DFT results

Task: estimate the r²SCAN result for monoclinic GaAlO3 [C2/m].
Answer: unit cell volume 200.2 Å³, number of formula units Z 4 and volume per atom 10.01 Å³

Q: What does r²SCAN+U give for Na$_{3}$Ni$_{4}$O$_{8}$ [C2/m]?
A: The unit cell volume (Z = 2) is 307.5 Å³ and the volume per atom is 10.25 Å³.

Task: estimate the r²SCAN+U result for RbCrF3 [P-62m].
Answer: unit cell volume (Z = 3) 268.9 Å³ and volume per atom 17.93 Å³

Q: What does SevenNet-l3i5 (machine-learned potential) give for cubic perovskite CsCdBr3 [Pm-3m]?
A: The unit cell volume is 178.2 Å³ and the number of atoms in the cell is 5.

Task: estimate the r²SCAN+rVV10 result for K$_{3}$Pb$_{2}$ZrS$_{6}$ [C2/m].
Answer: unit cell volume 620.9 Å³ and number of atoms in the cell 24

Task: estimate the PET-OMat-S+D3(BJ) (machine-learned potential) result for LaPtBr [P-3m1].
Answer: unit cell volume (Z = 2) 173.5 Å³

Q: What does r²SCAN give for BaAuZn$_{2}$Si [I4mm]?
A: The unit cell volume (Z = 2) is 213.8 Å³.

Q: What does rSCAN give for wurtzite BP [P63mc]?
A: The unit cell volume (Z = 2) is 46.37 Å³.

Q: What does GGA-PBEsol give for SnGe [P3m1]?
A: The unit cell volume is 172.1 Å³ and the number of formula units Z is 3.

Task: estimate the LDA result for wurtzite InAs [P63mc].
Answer: unit cell volume 108.7 Å³, number of formula units Z 2 and volume per atom 27.18 Å³

Task: estimate the PET-MAD-S 1.6 (machine-learned potential) result for K$_{2}$CaMgF$_{6}$ [Fm-3m].
Answer: unit cell volume (Z = 4) 586.3 Å³

Task: estimate the GGA-PBEsol result for Hf$_{4}$Co$_{7}$Ge$_{6}$ [Im-3m].
Answer: unit cell volume 467.2 Å³, number of atoms in the cell 34 and volume per atom 13.74 Å³

Task: estimate the PET-OMAD-S (machine-learned potential) result for ScAlSb$_{2}$ [R3m].
Answer: unit cell volume (hexagonal axes, 12 atoms) 381.1 Å³

Task: estimate the r²SCAN+rVV10 result for RbMg(NH)(NH$_{2}$) [Pnma].
Answer: unit cell volume (28 atoms) 345.0 Å³

Task: estimate the r²SCAN+U result for MnP$_{3}$O$_{9}$ [Cc].
Answer: unit cell volume 651.0 Å³, number of formula units Z 4 and volume per atom 12.52 Å³

Q: What does r²SCAN give for Mg4ZrAg [P4/mmm]?
A: The unit cell volume (Z = 1) is 124.1 Å³.